When C15 LuRh2 (Fd-3m) is calculated with r2SCAN+D3, the volume of the conventional unit cell (24 atoms) is 402.0 Å³ and the volume per atom is 16.75 Å³.

When FrTlIBr (P2/m, #10) is calculated with PET-MAD-S 1.6 (machine-learned potential) (remark: doubtful: it relaxed to a cell whose proportions differ from the given one's by over 8%), the volume of the conventional unit cell is 381.6 Å³, the number of formula units Z is 2 and the volume per atom is 47.70 Å³.

We ran r2SCAN+rVV10 on C9H8N2S (P43, #78) and found that its volume of the conventional unit cell (80 atoms) is 792.0 Å³ and its volume per atom is 9.900 Å³.

We ran DFT (r2SCAN) on Mg2Si2SbPAs2 (C2) and found that its volume of the conventional unit cell is 387.3 Å³ and its number of formula units Z is 2.

We ran r2SCAN+rVV10 on LiSrAlP2 (lithium strontium aluminum phosphide) (P3m1, #156) and found that its volume of the conventional unit cell is 103.6 Å³, its number of formula units Z is 1 and its volume per atom is 20.71 Å³.

We ran DFT-PBEsol on AuAgPb3 intermetallic (C2, #5) and found that its volume of the conventional unit cell (20 atoms) is 501.7 Å³.

We ran DFT (r2SCAN) on HfTa2Fe3Sb3 (hafnium tantalum iron antimonide) (Imm2, #44) and found that its volume of the conventional unit cell is 320.2 Å³, its number of formula units Z is 2 and its volume per atom is 17.79 Å³.

When LuScAs2 (lutetium scandium arsenide) (P4/mmm, #123) is calculated with DFT-PBE, the volume of the conventional unit cell is 87.97 Å³ and the number of atoms in the cell is 4.

We ran DFT (r2SCAN) on alpha-KHoW and found that its volume of the conventional unit cell (48 atoms) is 625.0 Å³ and its volume per atom is 13.02 Å³.

We ran r2SCAN+rVV10 on bromine(I) chloride (Cmcm, #63) and found that its volume of the conventional unit cell is 224.9 Å³ and its number of atoms in the cell is 8.

We ran SevenNet-0 (machine-learned potential) on Ti2VSi2 (titanium vanadium silicide) (P4/mbm, #127) and found that its volume of the conventional unit cell is 145.6 Å³ and its number of atoms in the cell is 10.

We ran DFT-PBE on LiRhIn2 intermetallic (Fm-3m, #225) and found that its volume of the conventional unit cell is 277.9 Å³, its number of formula units Z is 4 and its volume per atom is 17.37 Å³.

When ScPdAgZn intermetallic (Imm2, #44) is calculated with DFT (r2SCAN), the volume of the conventional unit cell is 132.5 Å³ and the number of atoms in the cell is 8.

When yttrium orthotantalate (Cmc21, #36) is calculated with hybrid DFT (HSE06), the volume of the conventional unit cell (24 atoms) is 316.1 Å³ and the volume per atom is 13.17 Å³.

When SrRu2O6 (strontium ruthenium oxide) (R32, #155) is calculated with DFT (r2SCAN), the volume of the conventional unit cell (hexagonal axes) is 335.1 Å³ and the number of atoms in the cell is 27.

When BaSrAuP (F-43m) is calculated with DFT-PBEsol, the volume of the conventional unit cell (Z = 4) is 436.6 Å³.